1. monoclinic Ba$_{3}$CdMg$_{3}$Pd$_{3}$Zn$_{2}$ in Cm: HSE12s cell volume V 666.5 Å³, number of formula units Z 2
2. orthorhombic CdPb$_{4}$SeTe$_{4}$ in Imm2: DFT (LDA) cell volume V 621.7 Å³, number of formula units Z 2, volume per atom 31.08 Å³
3. Ag5CuF8 in I-4: r2SCAN+U cell volume V (Z = 2) 365.7 Å³
4. monoclinic AsBi$_{3}$S$_{3}$ in P2$_{1}$/m: r2SCAN+rVV10 cell volume V 379.3 Å³, number of formula units Z 2
5. Mg4Te3S in Pmn21: r2SCAN+rVV10 cell volume V 484.6 Å³, number of formula units Z 2, volume per atom 30.29 Å³
6. orthorhombic NiPrRh in Imma: DFT-r2SCAN cell volume V 208.3 Å³, number of formula units Z 4, volume per atom 17.36 Å³
7. hexagonal Cu$_{3}$Sn in P6$_{3}$/mmc: DFT-PBEsol cell volume V 110.9 Å³, number of atoms in the cell 8
8. tetragonal AlCo$_{3}$O$_{6}$ in I4$_{1}$/amd: DFT-r2SCAN cell volume V 744.8 Å³, number of atoms in the cell 80